DFT results

CuAlGeTe4 (space group I-4) was studied in r2SCAN with the gap of HSE06, with independent particles, where its largest principal refractive index at 1550 nm equals 3.31.
Within r2SCAN+rVV10 with the gap of HSE06, with independent particles, Cu2GaBS4 (space group I-4) is found to have a largest principal refractive index at 1550 nm of 2.65.